First-principles data

[r2SCAN] orthorhombic Mg3CrN4 (Pmn21): elastic shear modulus = 59.8 GPa, E = 156 GPa, Poisson's ratio = 0.31, crystal density = 3.14 g/cc, bulk modulus −V(∂P/∂V) = 134 GPa, universal anisotropy index A^U = 0.13